Computed values

- EuIn2S2Se2 in Cccm: r²SCAN+rVV10 shifted to the HSE06 gap refractive index at long wavelengths 2.49, electronic permittivity 6.20, refractive index at 589 nm 2.69, birefringence at long wavelengths 0.294, birefringence at 589 nm 0.294, onset of direct absorption at 1 per μm 1.80 eV
- InSb2O4Br in P4/mmm: r²SCAN shifted to the HSE06 gap refractive index at long wavelengths 2.38, electronic permittivity 5.67, refractive index at 589 nm 2.52, birefringence at long wavelengths 0.105, birefringence at 589 nm 0.098, onset of direct absorption at 1 per μm 2.65 eV
- NSr in C2/m: r²SCAN shifted to the HSE06 gap refractive index at long wavelengths 2.77, electronic permittivity 7.66, refractive index at 589 nm 2.49, birefringence at long wavelengths 0.393, birefringence at 589 nm 0.907, onset of direct absorption at 1 per μm 1.13 eV
- HfNa2S6Y2 in C2/m: r²SCAN shifted to the HSE06 gap refractive index at long wavelengths 2.28, electronic permittivity 5.20, refractive index at 589 nm 2.41, birefringence at long wavelengths 0.173, birefringence at 589 nm 0.221, Abbe number 12
- Cs3I9Y2 in P63/mmc: r²SCAN+rVV10 shifted to the HSE06 gap refractive index at long wavelengths 1.95, electronic permittivity 3.82, refractive index at 589 nm 2.03, birefringence at long wavelengths 0.009, birefringence at 589 nm 0.010, Abbe number 17
- ErO9P3 in Cc: r²SCAN shifted to the HSE06 gap refractive index at long wavelengths 1.55, electronic permittivity 2.41, refractive index at 589 nm 1.56, birefringence at long wavelengths 0.014, birefringence at 589 nm 0.015, Abbe number 79
- DyMoNa2O8P in Ibca: r²SCAN shifted to the HSE06 gap refractive index at long wavelengths 1.74, electronic permittivity 3.02, refractive index at 589 nm 1.76, birefringence at long wavelengths 0.045, birefringence at 589 nm 0.048, Abbe number 39
- FeO6RbTe in P312: r²SCAN+U shifted to the HSE06 gap refractive index at long wavelengths 2.14, electronic permittivity 4.60, refractive index at 589 nm 2.38, birefringence at long wavelengths 0.268, birefringence at 589 nm 0.414, onset of direct absorption at 1 per μm 2.74 eV